Calculated properties

ordered Sn$_{0.5}$Si$_{0.5}$O$_{2}$ (P2) by SevenNet-l3i5 (machine-learned potential) → unit cell volume 285.6 Å³, number of atoms in the cell 18, volume per atom 15.87 Å³
Ti4Co3Cu (Pmmm) by EAM (force field) → unit cell volume 114.5 Å³, number of atoms in the cell 8
Cu3Zn2Ga (P-3m1) by r²SCAN → unit cell volume (Z = 1) 75.78 Å³
lithium rhenium oxide LiReO$_{4}$ (Fd$\bar{3}$m) by r²SCAN → unit cell volume (Z = 8) 652.3 Å³
NbTiMoCo (P4mm) by PET-OMat-S (machine-learned potential) → unit cell volume 60.70 Å³, number of formula units Z 1
strontium hafnium titanium oxide Sr$_{3}$HfTiO$_{7}$ (I4mm) by SevenNet-l3i5 (machine-learned potential) → unit cell volume 340.6 Å³, number of atoms in the cell 24, volume per atom 14.19 Å³
Ga$_{3}$BP$_{4}$ (Amm2) by r²SCAN → unit cell volume (16 atoms) 287.7 Å³
body-centered orthorhombic BeH$_{2}$ by r²SCAN+D4 → unit cell volume (36 atoms) 274.7 Å³
Y4Se3S3 (R32) by r²SCAN → unit cell volume (hexagonal axes) 812.7 Å³, number of formula units Z 3
sodium calcium chromium oxide NaCaCr$_{2}$O$_{6}$ (Pc) by r²SCAN+U → unit cell volume 225.4 Å³, number of atoms in the cell 20, volume per atom 11.27 Å³
PtSi (P63/mmc) by r²SCAN → unit cell volume (4 atoms) 63.37 Å³
Sr-Ni compound Sr$_{2}$Ni$_{3}$ (Immm) by r²SCAN → unit cell volume (Z = 2) 203.1 Å³
β-tin Ge by r²SCAN → unit cell volume 74.30 Å³, number of atoms in the cell 4, volume per atom 18.57 Å³
Pt3SSe2Te3 (P3m1) by rev-vdW-DF2 → unit cell volume (9 atoms) 200.7 Å³
CoBiS (Pmn21) by HSEsol → unit cell volume 104.8 Å³, number of atoms in the cell 6, volume per atom 17.46 Å³
Cu-Pt compound Cu$_{2}$Pt$_{3}$ (P$\bar{3}$m1) by LAK → unit cell volume 78.66 Å³, number of formula units Z 1, volume per atom 15.73 Å³
Cu$_{2}$SiSe$_{2}$S (Cmc2$_{1}$) by r²SCAN → unit cell volume (24 atoms) 467.5 Å³
thallium zinc oxide Tl$_{2}$ZnO$_{2}$ (C2/c) by r²SCAN → unit cell volume 404.8 Å³, number of atoms in the cell 20
AgPO$_{3}$ (Fd$\bar{3}$m) by r²SCAN → unit cell volume 773.7 Å³, number of atoms in the cell 80
scandium nickel carbide Sc$_{2}$Ni$_{3}$C$_{6}$ (Cmmm) by GGA-PBE → unit cell volume (Z = 2) 192.3 Å³
Mg-Zn-In compound Mg$_{2}$ZnIn (Fm$\bar{3}$m) by r²SCAN → unit cell volume 321.8 Å³, number of formula units Z 4
In$_{2}$Al$_{2}$NAs$_{3}$ (P3m1) by GGA-PBEsol → unit cell volume (8 atoms) 175.7 Å³, volume per atom 21.96 Å³
Nb-Au compound NbAu$_{5}$ (Cmmm) by MACE-MPA-0 (machine-learned potential) (remark: doubtful: it relaxed to a cell whose proportions differ from the given one's by over 8%) → unit cell volume 217.2 Å³, number of atoms in the cell 12, volume per atom 18.10 Å³
Cs$_{2}$CdTeI$_{2}$ (Imm2) by r²SCAN+rVV10 → unit cell volume (12 atoms) 613.1 Å³, volume per atom 51.09 Å³
Ag9Cu8Ga21O36 (P-3m1) by GGA-PBEsol → unit cell volume (Z = 1) 856.2 Å³, volume per atom 11.57 Å³
MgNb2O6 (C2/m) by r²SCAN → unit cell volume (18 atoms) 223.0 Å³
Li$_{2}$ZnGeTe$_{4}$ (I$\bar{4}$2m) by GGA-PBEsol → unit cell volume 458.8 Å³, number of formula units Z 2
LaYMnRh2 (Imm2) by SevenNet-l3i5 (machine-learned potential) → unit cell volume 212.7 Å³, number of formula units Z 2
Zr-Au compound ZrAu$_{3}$ (Pmmn) by r²SCAN → unit cell volume (Z = 2) 146.1 Å³, volume per atom 18.26 Å³
PdBe3B (R3m) by r²SCAN → unit cell volume (hexagonal axes) 147.4 Å³, number of formula units Z 3
potassium silver vanadium sulfide KAg$_{2}$VS$_{4}$ (I$\bar{4}$2m) by r²SCAN → unit cell volume (16 atoms) 375.2 Å³
ScB$_{2}$N$_{3}$ (Fmm2) by rVV10 → unit cell volume (24 atoms) 245.6 Å³